We ran DFT (r2SCAN) on Ca2Ag4InAl3 (space group P-4m2) and found that its Vzz at the Ca nucleus is 0.86 ×10²¹ V/m², its Ca-site field-gradient asymmetry parameter is 0.16, its Ca quadrupolar coupling constant CQ (absolute value) is 0.853 MHz, its highest ν_NQR(Ca) is 0.182 MHz, its Vzz at the In nucleus is -4.09 ×10²¹ V/m² and its In-site field-gradient asymmetry parameter is 0.00.

When La2MoO6 (space group I-42m) is calculated with DFT (r2SCAN), the Vzz at the La nucleus is -17.1 ×10²¹ V/m², the La-site field-gradient asymmetry parameter is 0.67, the La quadrupolar coupling constant CQ (absolute value) is 85.1 MHz, the highest ν_NQR(La) is 17.4 MHz, the Vzz at the Mo nucleus is -5.16 ×10²¹ V/m² and the Mo-site field-gradient asymmetry parameter is 0.00.

When HfTiN2 (space group I41/amd) is calculated with DFT (r2SCAN), the Vzz at the Hf nucleus is 2.14 ×10²¹ V/m², the Hf-site field-gradient asymmetry parameter is 0.00, the Hf quadrupolar coupling constant CQ (absolute value) is 174 MHz, the highest ν_NQR(Hf) is 37.4 MHz, the Vzz at the Ti nucleus is -0.80 ×10²¹ V/m² and the Ti-site field-gradient asymmetry parameter is 0.00.

We ran DFT (r2SCAN) on Mn2Pd2Au3 (space group C2/m) and found that its Vzz at the Mn nucleus is 0.64 ×10²¹ V/m², its Mn-site field-gradient asymmetry parameter is 0.48, its Mn quadrupolar coupling constant CQ (absolute value) is 5.10 MHz, its highest ν_NQR(Mn) is 1.47 MHz, its Vzz at the Pd nucleus is 2.64 ×10²¹ V/m² and its Pd-site field-gradient asymmetry parameter is 0.69.

We ran DFT (r2SCAN) on Zn₄Eu₈Ba₅O₂₁ (space group I4/m, tetragonal) and found that its Vzz at the Zn nucleus is 3.49 ×10²¹ V/m², its Zn-site field-gradient asymmetry parameter is 0.38, its Zn quadrupolar coupling constant CQ (absolute value) is 10.3 MHz and its highest ν_NQR(Zn) is 3.01 MHz.

We ran DFT (r2SCAN) on AgScY (space group I4mm, tetragonal) and found that its Vzz at the Y nucleus is -1.54 ×10²¹ V/m², its Y-site field-gradient asymmetry parameter is 0.00, its Vzz at the Sc nucleus is 1.11 ×10²¹ V/m², its Sc-site field-gradient asymmetry parameter is 0.00, its Sc quadrupolar coupling constant CQ (absolute value) is 5.90 MHz and its highest ν_NQR(Sc) is 1.26 MHz.

When LiKCs₂Te₂ (space group Ibam, orthorhombic) is calculated with r2SCAN+rVV10, the Vzz at the Te nucleus is 5.82 ×10²¹ V/m² and the Te-site field-gradient asymmetry parameter is 0.82.

When ZnTe5 (space group Cmmm) is calculated with r2SCAN+rVV10, the Vzz at the Zn nucleus is 4.73 ×10²¹ V/m², the Zn-site field-gradient asymmetry parameter is 0.11, the Zn quadrupolar coupling constant CQ (absolute value) is 13.9 MHz and the highest ν_NQR(Zn) is 4.17 MHz.

We ran DFT (r2SCAN) on Pt₄PdSr₂Si₃ (space group P4̄m2, tetragonal) and found that its Vzz at the Sr nucleus is 2.56 ×10²¹ V/m², its Sr-site field-gradient asymmetry parameter is 0.08, its Sr quadrupolar coupling constant CQ (absolute value) is 18.9 MHz, its highest ν_NQR(Sr) is 3.15 MHz and its Pd-site field-gradient asymmetry parameter is 0.00.

We ran DFT (r2SCAN) on Hg₂NaIO₆ (space group R3̄, rhombohedral) and found that its Vzz at the Na nucleus is 0.149 ×10²¹ V/m², its Na-site field-gradient asymmetry parameter is 0.00, its Na quadrupolar coupling constant CQ (absolute value) is 0.374 MHz, its highest ν_NQR(Na) is 0.187 MHz and its I-site field-gradient asymmetry parameter is 0.00.

When quadruple perovskite Mn₄Cu₃YO₁₂ is calculated with r2SCAN+U, the Vzz at the Y nucleus is 0.00 ×10²¹ V/m², the Vzz at the Cu nucleus is -9.28 ×10²¹ V/m², the Cu-site field-gradient asymmetry parameter is 0.28, the Cu quadrupolar coupling constant CQ (absolute value) is 49.4 MHz, the highest ν_NQR(Cu) is 25.0 MHz and the Vzz at the Mn nucleus is -1.27 ×10²¹ V/m².

We ran r2SCAN+U+rVV10 on SnMnF₄ (space group C2, monoclinic) and found that its Vzz at the Sn nucleus is -20.2 ×10²¹ V/m² and its Sn-site field-gradient asymmetry parameter is 0.42.